Simulation summary

formula; symmetry; functional; remark; net moment per formula unit [μB]
Sc4HfTiIn6; I4/mmm; r²SCAN; "doubtful: two programs disagree under PBEsol; another spin order may be lower"; 3.33